Simulation summary

## intermetallic Ta₂Re₃ (R3̄m)
r2SCAN results
lowest optical phonon at the zone centre (negative if imaginary): 143.7 cm⁻¹

## magnesium zinc sulfide MgZn₂S₃ (I4̄m2)
PBEsol results
lowest optical phonon at the zone centre (negative if imaginary): 82.66 cm⁻¹
mean lattice thermal conductivity at 300 K: 15.80 W/(m K)
lattice thermal conductivity across the c axis at 300 K: 17.44 W/(m K)
mean lattice thermal conductivity at 300 K with a single isotope of each element: 16.40 W/(m K)